{"compound": "Ti2VTe4", "space_group": "C2/m, #12", "method": "r2SCAN+rVV10", "elastic constant (C11) [GPa]": 107, "elastic constant (C12) [GPa]": 33.0, "elastic constant (C13) [GPa]": 21.9, "elastic constant (C22) [GPa]": 104, "elastic constant (C23) [GPa]": 36.3, "elastic constant (C33) [GPa]": 120}
{"compound": "ZrRhAl", "space_group": "Pnma", "method": "r²SCAN", "elastic constant (C44) [GPa]": 73.0, "elastic constant (C55) [GPa]": 16.1, "elastic constant (C66) [GPa]": 45.1}
{"compound": "BaAg5Ga2", "space_group": "Immm, #71", "method": "r²SCAN", "elastic constant (C44) [GPa]": 8.3, "elastic constant (C55) [GPa]": 29.0, "elastic constant (C66) [GPa]": 22.7}
{"compound": "C7H12Cl6N6O6", "space_group": "C2", "method": "r2SCAN+rVV10", "elastic constant (C11) [GPa]": 18.9, "elastic constant (C12) [GPa]": 12.3, "elastic constant (C13) [GPa]": 15.5, "elastic constant (C22) [GPa]": 59.4, "elastic constant (C23) [GPa]": 20.8, "elastic constant (C33) [GPa]": 29.8}
{"compound": "Mo2(PO4)3", "space_group": "P1, #1", "method": "r2SCAN+U", "elastic constant (C11) [GPa]": 105, "elastic constant (C12) [GPa]": 13.5, "elastic constant (C13) [GPa]": 44.8, "elastic constant (C22) [GPa]": 100, "elastic constant (C23) [GPa]": 45.0, "elastic constant (C33) [GPa]": 69.0}
{"compound": "Y2CoGa", "space_group": "P21/m, #11", "method": "r²SCAN", "elastic constant (C44) [GPa]": 38.6, "elastic constant (C55) [GPa]": 26.4, "elastic constant (C66) [GPa]": 21.9, "elastic constant (C15) [GPa]": 4.7, "elastic constant (C25) [GPa]": 3.3, "elastic constant (C35) [GPa]": -11.9}
{"compound": "Fe2Ti3Nb(PO4)6", "space_group": "P1", "method": "r2SCAN+U", "elastic constant (C44) [GPa]": 53.9, "elastic constant (C55) [GPa]": 51.6, "elastic constant (C66) [GPa]": 48.0, "elastic constant (C14) [GPa]": 5.1, "elastic constant (C15) [GPa]": -2.8, "elastic constant (C16) [GPa]": 3.8}
{"compound": "YbPtGe", "space_group": "Pnma, #62", "method": "r²SCAN", "elastic constant (C44) [GPa]": 61.8, "elastic constant (C55) [GPa]": 39.3, "elastic constant (C66) [GPa]": 37.0}